DFT results

Task: estimate the r2SCAN and r2SCAN+rVV10 result for CaAs2S4 (P1).
Answer: static ε_r 20

Q: What does r2SCAN with HSE06 band edges give for As replacing S in NdPS (Pnma) (Wyckoff position 4c at (0.48, 0.25, 0.69), growth conditions giving the defect its lowest formation energy)?
A: The formation energy in the +1 charge state with the Fermi level at the valence band maximum is 1.11 eV, the formation energy in the 0 charge state with the Fermi level at the valence band maximum is 1.27 eV and the formation energy in the -1 charge state with the Fermi level at the valence band maximum is 1.81 eV.

Q: What does PBE0 give for NaSrHf7O16 (sodium strontium hafnium oxide) (P1) (remark: the magnetic order is undecided)?
A: The largest local moment is 0.78 μ_B and the saturation magnetization is 0.04 T.

Q: What does r2SCAN meta-GGA give for calcium orthovanadate(201) (C2/m) (O-terminated, with 2 O beneath)?
A: The E_surf is 0.7 J/m².

Task: estimate the r2SCAN meta-GGA result for Sr2Ni8P (strontium nickel phosphide) (Amm2).
Answer: Fermi-level DOS projected onto Sr 4d orbitals (per eV per Sr atom) 0.17, Fermi-level DOS projected onto Ni 3d orbitals (per eV per Ni atom) 0.70 and Fermi-level DOS projected onto P 3p orbitals (per eV per P atom) 0.38

Task: estimate the r2SCAN meta-GGA result for intermetallic Pd9Pt2Au (P4/mmm).
Answer: saturation magnetization 0.20 T and electron spin polarisation at ε_F -32 %

Q: What does r2SCAN meta-GGA give for intermetallic YRhPdZn (F-43m) (remark: elastically unstable)?
A: The ρ is 8.89 g cm⁻³.

Q: What does r2SCAN meta-GGA give for Nb2PdAl3 (P63/mmc)?
A: The nearest-neighbour bond length d(Pd–Al) is 2.52 angstrom and the smallest niobium–niobium separation d_min is 2.83 angstrom.